DFT results

* orthorhombic PbH3BrClF (space group Pnma, orthorhombic), same cell size and shape as SnH3BrClF: rVV10 mean electron mass 1.45 electron masses
* orthorhombic Cs2LiScSb2 (space group Ibam, orthorhombic): r²SCAN+rVV10 electrons per atom (filled shells, Sb 5p) 4.5, band centre from the valence band top (filled shells, Sb 5p) -1.24 eV
* cubic ZnRh2 (space group Fd-3m, cubic), same cell size and shape as MgRh2: vdW-DF-cx largest spin moment on one atom 0.000 μB
* monoclinic Ba3SrMg2Si4O14 (space group Cm, monoclinic): DFT-r2SCAN electron mass (along b) 0.46 m_e, electron mass (along a) 0.46 m_e, electron mass (along c) 0.53 m_e
* monoclinic RbTh2(AsO4)3 (space group C2/c, monoclinic): DFT-HSE06 calculated least direct gap 6.19 eV
* orthorhombic Ba2CuZrTe5 (space group Cmc2_1, orthorhombic): r²SCAN+rVV10 states at Fermi level with spin-orbit coupling 0.36 per eV per atom
* hexagonal BaLa (space group P-6m2, hexagonal): HSEsol lowest optical phonon at the zone centre (negative if imaginary) 37.06 cm⁻¹
* rhombohedral Nb2MnGa3 (space group R-3m, rhombohedral): DFT-r2SCAN log moment slope with log volume 0.96, hydrostatic bulk modulus 154 GPa
* tetragonal Ti2AlSi2 (space group P4/mbm, tetragonal): DFT-r2SCAN nearest neighbours (Si–Si) 2.36 Å, nearest neighbours (Al–Si) 2.54 Å, nearest neighbours (Ti–Si) 2.56 Å
* orthorhombic Ga16Al16BiAs31 (space group Fmm2, orthorhombic): r²SCANh net moment 0.00 μB per atom
* tetragonal Eu3Bi2S4F4 (space group I4/mmm, tetragonal): r²SCAN+rVV10 electrons per atom (filled shells, Eu 5d) 0.9, band centre from the Fermi level (filled shells, Eu 5d) -5.59 eV, electrons per atom (filled shells, Eu 4f) 6.7, band centre from the Fermi level (filled shells, Eu 4f) -0.36 eV, electrons per atom (filled shells, Bi 6s) 1.9, band centre from the Fermi level (filled shells, Bi 6s) -11.38 eV
* orthorhombic Sr2Pd3Bi5 (space group Cmc2_1, orthorhombic): r²SCAN+rVV10 bulk modulus 68 GPa
* YAg7F12 (space group P-1): DFT-r2SCAN bulk over shear modulus 3.09, longitudinal sound speed 2.65 km/s, transverse sound speed 1.26 km/s, mean sound speed 1.42 km/s, Debye temperature 169 K, minimum lattice thermal conductivity 0.46 W/(m K)
* orthorhombic MnCoB (space group Pmma, orthorhombic): DFT-r2SCAN magnetisation 1.65 T, spin polarisation at Fermi level 37 %
* Cd2SeTe (space group I-42d), at 2 GPa: r²SCAN+SOC calculated band gap 0.96 eV
* ScAlN2 (space group P4/mmm), +1.6% biaxial strain in the (001) plane: DFT-PBEsol energy relative to the unstrained cell 6.692 meV/atom, mean in-plane stress, positive in tension 6.694 GPa
* tetragonal BaSrTa2N2S4 (space group I4mm, tetragonal): DFT-PBEsol energy of formation -1.31 eV per atom
* tetragonal Cu2InGaSe4 (space group I-4, tetragonal): DFT-r2SCAN mean Bader charge (Cu) 0.42 e, mean Bader charge (In) 1.12 e, mean Bader charge (Ga) 1.05 e, mean Bader charge (Se) -0.75 e
* trigonal Li2ZrN2 (space group P-3m1, trigonal), at T = 300 K: DFT-r2SCAN median speed (heat carriers along the worst direction) 3.2 km/s, median lifetime (heat carriers along the worst direction) 11 ps
* orthorhombic ZrCu5Zn7 (space group Imm2, orthorhombic): DFT-r2SCAN volume 13.6 Å³ per atom
* Mg2MnF6 (space group P42/mnm): r²SCAN+U elastic constant (C11) 130 GPa, elastic constant (C12) 94.0 GPa, elastic constant (C13) 69.8 GPa, elastic constant (C33) 192 GPa, elastic constant (C44) 43.1 GPa, elastic constant (C66) 90.4 GPa
* La3Cu4In2 (space group C2/m): DFT-r2SCAN electrons per atom (filled shells, In 5s) 1.2, band centre from the Fermi level (filled shells, In 5s) -5.82 eV, electrons per atom (filled shells, In 5p) 2.5, band centre from the Fermi level (filled shells, In 5p) -2.04 eV
* hexagonal ThAuSi (space group P-6m2, hexagonal), (0001) surface, AuSi-terminated, with Th beneath: DFT-r2SCAN work function 4.93 eV
* monoclinic Ca2Mg3Ga (space group Cm, monoclinic): DFT-r2SCAN nearest neighbours (Mg–Ga) 2.72 Å, nearest neighbours (Ca–Ga) 3.20 Å, nearest neighbours (Ca–Mg) 3.31 Å